Simulation summary

RbLi2F3 (space group I4/mmm, tetragonal)
functional: DFT (PBEsol)
lowest q = 0 optical phonon frequency ν_opt (minus sign if imaginary): 96.12 cm⁻¹
ε∞ (isotropic average): 2.194
orientationally averaged refractive index in the long-wavelength limit: 1.481
extraordinary minus ordinary refractive index: 0.001

Sn3CGe2 (space group P-4m2, tetragonal)
functional: MACE-MPA-0 (machine-learned potential)
B0: 71 GPa

Na4Rh3TcS8 (space group R-3m, rhombohedral)
functional: DFT (r2SCAN)
V/N: 17.8 Å³ per atom

RbMnPaS3 (space group Cmcm, orthorhombic)
functional: r2SCAN+rVV10
magnitude of CQ(Mn): 46.0 MHz
highest NQR transition frequency for Mn: 12.6 MHz

Au2Be (001) (space group I4/mmm, tetragonal), outermost layer Au, subsurface Be
functional: DFT (r2SCAN)
E_surf: 0.80 J/m²

monoclinic Ga2O3, substitutional copper impurity at the gallium site, Wyckoff position 4i (0.34, 0, 0.19)
functional: r2SCAN with HSE06 band edges
remark: further charges may be stable
ZPL energy for hole capture by the -1 charge state: 2.65 eV
relaxation energy E_rel (hole capture, initial charge -1): 0.82 eV
mean energy of the phonons coupled to hole capture by a centre of charge -1: 56 meV
lower bound on the Huang–Rhys factor S for hole capture in charge state -1: 14.7
classical activation barrier to radiationless hole capture at a centre of charge -1: 1.01 eV
peak emission energy Eem for hole capture at charge -1 (if radiative): 1.82 eV

TlSr2TaO6 (space group P21/c, monoclinic)
functional: DFT (r2SCAN)
theoretical smallest same-k valence-to-conduction gap with SOC: 3.09 eV

SmTl3 (space group Pm-3m, cubic)
functional: DFT (r2SCAN)
density of states at the Fermi level with spin-orbit coupling: 0.57 per eV per atom

Na2IrF6 (space group P-31m, trigonal), +1% biaxial (0001) strain at constant perpendicular cell length
functional: DFT (r2SCAN)
max. atomic spin moment ms: 0.606 Bohr magnetons

SrPt3Al2 (space group P6/mmm, hexagonal)
functional: HSE06 + SOC
intrinsic electrical conductivity in the a direction divided by the relaxation time at room temperature: 180 ×10¹⁸ per Ω m s
intrinsic electrical conductivity in the a direction divided by the relaxation time at 600 K: 190 ×10¹⁸ per Ω m s
intrinsic electrical conductivity in the a direction divided by the relaxation time at 900 K: 200 ×10¹⁸ per Ω m s
conductivity-to-relaxation-time ratio (undoped, c direction, 300 K): 1400 ×10¹⁸ per Ω m s
conductivity-to-relaxation-time ratio (undoped, c direction, 600 K): 1400 ×10¹⁸ per Ω m s
conductivity-to-relaxation-time ratio (undoped, c direction, 900 K): 1500 ×10¹⁸ per Ω m s

Mg4IrPt3 (space group P4/mmm)
functional: DFT (r2SCAN)
iridium 5d occupation number per atom: 8.6
occupied Ir 5d band center relative to the Fermi level: -2.15 eV
platinum 5d occupation number per atom: 9.4
occupied Pt 5d band center relative to the Fermi level: -3.36 eV

hexagonal La2O3, substitutional yttrium impurity at the lanthanum site neighboring a vacant lanthanum site
functional: hybrid DFT (HSE06)
remark: the host may rearrange around Y_La–v_La(-1)
M_tot (q = -1): 0 Bohr magnetons